LiNbO3-type ZnPbO₃ was studied in r2SCAN, Reuss's bound at 300 K, where its Reuss bulk modulus at 300 K by r2SCAN equals 139.7 GPa.